r2SCAN+rVV10 run on tetragonal KFrTe4 [P4/mmm, No. 123] finished: energy above the ground-state hull = 65 meV/atom, DOS(EF) = 0.27 per eV per atom, bare linear specific-heat coefficient γb = 3.84 mJ/(mol K²), calculated density = 5.30 g/cm^3, formation enthalpy with spin-orbit coupling = -0.666 eV per atom